AlAs2Ga3N2 (P3m1) by PET-MAD-S 1.6 (machine-learned potential) -> volume of the unit cell 132.7 Å³, number of formula units Z 1
Pr3NiGa10 (Pmmm) by DFT-PBE -> unit cell volume (14 atoms) 284.2 Å³, volume per atom 20.30 Å³
PtY2Zn (P4/mmm) by optB86b-vdW -> cell volume 86.09 Å³, number of formula units Z 1, volume per atom 21.52 Å³
CdLiPd2 (Fm-3m) by DFT-r2SCAN -> volume of the conventional unit cell (16 atoms) 247.8 Å³